- cubic K4Np3MoO12 [Im-3m, #229]: HSE06 theoretical Eg 2.36 eV
- Ge-fresnoite (Ba2TiGe2O8) [P4bm, #100]: r²SCAN maximum polar LO phonon wavenumber 935 cm-1